Simulation summary

1. O9 Pb3 Ti2 Zr1 [Cm], electron transport: HSE06 with spin–orbit coupling Seebeck coefficient at 600 K and a carrier concentration of 1e+18 cm⁻³ -671 uV/K, Seebeck coefficient at 600 K and a carrier concentration of 1e+19 cm⁻³ -473 uV/K, Seebeck coefficient at 600 K and a carrier concentration of 1e+20 cm⁻³ -282 uV/K, Seebeck coefficient at 600 K and a carrier concentration of 1e+21 cm⁻³ -110 uV/K
2. La4 Ni1 [I4/m]: r²SCAN ρλ figure of merit along the worst transport axis 23.0 ×10⁻¹⁶ Ω m²
3. Co1 Ru1 W1 [Imm2]: PET-OMat-S (machine-learned potential) volume per atom 14 Å³/atom
4. Ba2 Cu1 P1 Pd6 [R-3m]: r²SCAN Fermi-level DOS projected onto Ba 5d orbitals (per eV per Ba atom) 0.13, Fermi-level DOS projected onto Pd 4d orbitals (per eV per Pd atom) 0.11, Fermi-level DOS projected onto Cu 3d orbitals (per eV per Cu atom) 0.055, Fermi-level DOS projected onto P 3p orbitals (per eV per P atom) 0.20
5. ordered Ba0.25Sr0.75F2 [Pm-3m], Ba vacancy (V_Ba), growth conditions most conducive to defect formation: r²SCAN with HSE06 band edges (remark: further charges may be stable) formation energy (EF = Eg/2) -0.94 eV
6. Sc3Zr2TiN6 [C2/m]: r²SCAN bulk elastic modulus 239 GPa
7. Ca1 Ga2 Pd1 Pt1 [I-4m2]: r²SCAN EFG Vzz (Ca) -1.44 ×10²¹ V/m², quadrupole asymmetry parameter for calcium 0.00, magnitude of the Ca quadrupole coupling constant 1.42 MHz, highest Ca NQR frequency 0.304 MHz, EFG Vzz (Pd) 1.90 ×10²¹ V/m², quadrupole asymmetry parameter for palladium 0.00
8. ordered PbZnS0.5Se1.5 [P3m1]: HSE06 calculated E_gap 1.4 eV
9. Cs1 I1 Li2 Te1 [I4mm]: r²SCAN+rVV10 EFG Vzz (Cs) 0.029 ×10²¹ V/m², quadrupole asymmetry parameter for cesium 0.00, magnitude of the Cs quadrupole coupling constant 0.0024 MHz, highest Cs NQR frequency 0.0005 MHz, EFG Vzz (Li) -0.163 ×10²¹ V/m², quadrupole asymmetry parameter for lithium 0.47
10. Ag1 In1 Se4 Sn1 [I-4]: r²SCAN+rVV10 G-modulus 13 GPa, Young's modulus 34 GPa
11. YBiSe3 [P21/m]: r²SCAN+rVV10 volume per atom 30 Å³/atom
12. Ag1 Au1 I4 [C2/m]: SOGGA11 R(589 nm) 12.96 %, refractive index n (λ = 589 nm) 1.354, imaginary refractive index (589 nm) 0.825, refractive index n (λ = 193 nm) 1.887, imaginary refractive index (193 nm) 1.637
13. O8 Si3 Zn2 [C2/m], N-on-O substitution (N_O) (site 1 of 4), sublattice concentration 1/24: r²SCAN calculated widest DOS gap near the Fermi level EF 2.098 eV, calculated energy gap between occupied and unoccupied states 1.572 eV
14. Ca11 In1 Sb9 [Iba2], (100) slab, terminated by 2 Ca, with Sb beneath, from the bulk band edges: HSE06 surface ionization potential 3.9 eV
15. CaVBr4 [C2/m]: r²SCAN+U+rVV10 mean atoms-in-molecules (AIM) basin volume for Ca 13.3 Å3, mean atoms-in-molecules (AIM) basin volume for V 12.7 Å3, mean atoms-in-molecules (AIM) basin volume for Br 36.6 Å3
16. Al1 Co1 Li2 O4 [P2/m]: r²SCAN ΔHf -2.4 eV atom⁻¹